DFT results

Task: estimate the G₀W₀@HSE06 result for cryolite-type Na3CuF6 in P21/c.
Answer: spin-conserving E$_{g}$^dir (G0W0/HSE06) 6.79 eV, exchange splitting of the conduction band minimum from G0W0 on top of HSE06 3.59 eV, E$_{g}$ (G0W0/HSE06) 6.29 eV and exchange splitting of the valence band maximum from G0W0 on top of HSE06 0.51 eV